## cubic InP (110)/cubic GaAs (110) junction
r2SCAN+rVV10 with HSE06 band edges results
remark: this method missed its lab check
ΔEc (InP relative to GaAs): -0.31 eV
observed: the interface of InP with GaAs: conduction band offset = 0.43 eV (in size)

## orthorhombic Cs2Se3 (110)/rhombohedral Sb2TeSe2 (0001) junction
r2SCAN+rVV10 with HSE06 band edges results
ΔEc (Cs2Se3 relative to Sb2TeSe2): 1.32 eV

## Fd-3m C(111) on Cmc21 Ag5SbS4(010)
r2SCAN+rVV10 with HSE06 band edges results
ΔEc (C relative to Ag5SbS4): 2.44 eV

## cubic GaAs (110)/cubic ZnSe (110) junction
r2SCAN+rVV10 with dielectric-dependent hybrid r2SCAN band edges results
remark: this method missed its lab check
ΔEc (GaAs relative to ZnSe): -0.22 eV
observed: the interface of GaAs with ZnSe: conduction band offset = 0.05 eV (ZnSe's edge is the higher, (100) face, crystalline ZnSe on GaAs(100), photoemission)

## tetragonal CuGaSe2 (110)/cubic GaP (110) junction
HSE results
remark: this method missed its lab check
ΔEc (CuGaSe2 relative to GaP): -0.66 eV

## cubic InP (110)/tetragonal CuAlTe2 (110) junction
HSE results
remark: this method missed its lab check
ΔEc (InP relative to CuAlTe2): -1.24 eV

## trigonal SrMg2Bi2 (0001)/cubic GaSb (110) junction
r2SCAN+rVV10 with HSE06 band edges results
ΔEc (SrMg2Bi2 relative to GaSb): 0.06 eV

## trigonal BaMg2Bi2 (0001)/cubic BAs (110) junction
r2SCAN+rVV10 with HSE06 band edges results
ΔEc (BaMg2Bi2 relative to BAs): -0.69 eV